Calculated properties

At the HSE level, Ca₂CrO₃ (Immm) shows a heat of formation of -2.64 eV atom⁻¹.
At the r²SCAN level, LuAuSi (F4̄3m) shows a heat of formation of -0.72 eV atom⁻¹.
According to r²SCAN, Re₃Pd (P6₃/mmc) has a heat of formation of -0.06 eV atom⁻¹.
According to r²SCAN, Mn3FeCo8Si4 (Pm-3m) has a heat of formation of -0.48 eV atom⁻¹.
According to SevenNet-0 (machine-learned potential), TiNbMoRu (F4̄3m) has a heat of formation of -0.43 eV atom⁻¹.
According to r²SCAN, TaOs₄Ir₃ (P6̄m2) has a heat of formation of -0.22 eV atom⁻¹.
According to r²SCAN, Pt₄Be₃ (I4₁/amd) has a heat of formation of -0.73 eV atom⁻¹.
At the r²SCAN level, Fe₅Rh₃O₁₂ (P1) shows a heat of formation of -1.35 eV atom⁻¹.